r²SCAN gives Ag<sub>3</sub>Zn<sub>7</sub>Ga [#156] a reflectance at 450 nm of 81 %, a reflectance at 550 nm of 80 %, a reflectance at 633 nm of 80 % and a reflectance at 650 nm of 79 %.

r2SCAN+rVV10 predicts that amorphous In70Ge30 oxide (remark: a learned potential made the glass) has an electronic dielectric constant of 4.09 and a static dielectric constant (electronic + ionic) of 15.0.

EAM (force field) predicts that Pt<sub>4</sub>AuCu [#123] has a volume per atom of 14.7 Å3/atom.

r2SCAN + spin-orbit coupling gives Tl<sub>2</sub>TcBr<sub>5</sub>Cl [#107] an anisotropy constant K of 0.29 MJ/m³ and a MAE of 0.48 meV per magnetic atom.